[HSE06 hybrid DFT] C9H12O5 (P21): calculated minimum direct band gap = 6.61 eV, calculated E_g (with SOC) = 6.33 eV